Simulation summary

r²SCAN+rVV10 run on Sr2MnO4 (space group I4/mmm) finished: unit cell volume = 176.8 Å³, number of formula units Z = 2
r²SCAN run on La3Ag3In (space group P-1) finished: unit cell volume = 393.9 Å³, number of formula units Z = 2
MACE-MPA-0 (machine-learned potential) run on Ga4SiO8 (space group C2/m) finished: unit cell volume (26 atoms) = 282.3 Å³
rVV10 run on USnS (space group P4/nmm) finished: unit cell volume = 142.0 Å³, number of formula units Z = 2, volume per atom = 23.67 Å³
PBEsol+D3 run on HgIn2Te4 (space group C2, no. 5) finished: unit cell volume (Z = 2) = 466.4 Å³, volume per atom = 33.32 Å³
HISS run on Sr2NiCuP2 (space group P-6m2) finished: unit cell volume (6 atoms) = 121.1 Å³, volume per atom = 20.18 Å³
r²SCAN run on MnPt3Sb8 (space group R-3) finished: unit cell volume (hexagonal axes) = 835.6 Å³, number of atoms in the cell = 36, volume per atom = 23.21 Å³
r²SCAN+U run on K2PuI4Cl2 (space group C2/m) finished: unit cell volume (18 atoms) = 722.3 Å³
SevenNet-0 (machine-learned potential) run on Sc3AlO6 (space group R3, no. 146) finished: unit cell volume (hexagonal axes) = 332.3 Å³, number of atoms in the cell = 30, volume per atom = 11.08 Å³
r²SCAN run on La7Pt20B8 (space group I4/mmm, no. 139) finished: unit cell volume = 1169 Å³, number of atoms in the cell = 70
r²SCAN run on Zr2Cu7 (space group C2/m, no. 12) finished: unit cell volume = 247.5 Å³, number of formula units Z = 2
LDA run on Pd3In (space group Fmmm, no. 69) finished: unit cell volume = 244.6 Å³, number of atoms in the cell = 16
r²SCAN run on rhombohedral Sb (space group R-3m) finished: unit cell volume (hexagonal axes) = 188.9 Å³, number of atoms in the cell = 6
GGA-PBEsol run on Ga2AlB2P5 (space group R3m) finished: unit cell volume (hexagonal axes) = 498.5 Å³, number of atoms in the cell = 30, volume per atom = 16.62 Å³
GAM run on LaIrGa5 (space group P4/mmm, no. 123) finished: unit cell volume (7 atoms) = 138.9 Å³
r²SCAN+rVV10 run on Y2FeCrO6 (space group P21/c, no. 14) finished: unit cell volume (Z = 2) = 219.6 Å³, volume per atom = 10.98 Å³
GGA-PBEsol run on CsCl-type BeCo finished: unit cell volume (2 atoms) = 17.10 Å³
PBE+D3(BJ) run on VSnSe4 (space group P2/m, no. 10) finished: unit cell volume (Z = 1) = 134.4 Å³, volume per atom = 22.40 Å³
HSE06 run on Sr6Al2O (space group Fm-3m, no. 225) finished: unit cell volume (Z = 4) = 1199 Å³
r²SCAN+U run on kagome-staircase nickel orthovanadate finished: unit cell volume (52 atoms) = 555.9 Å³, volume per atom = 10.69 Å³
rev-vdW-DF2 run on PbCdSSe (space group Amm2, no. 38) finished: unit cell volume = 201.4 Å³, number of formula units Z = 2
GGA-PBEsol run on LuNiGa4 (space group Cmcm, no. 63) finished: unit cell volume (Z = 4) = 385.7 Å³
r²SCAN run on CaPdAs (space group P63/mmc) finished: unit cell volume (Z = 2) = 128.5 Å³, volume per atom = 21.42 Å³
PET-OMat-S (machine-learned potential) run on TiAl (space group P-6m2) finished: unit cell volume (2 atoms) = 33.24 Å³